{"compound": "tetragonal VIr", "method": "PET-OMAD-S (machine-learned potential)", "unit cell volume (2 atoms) [Å³]": 26.88, "volume per atom [Å³]": 13.44}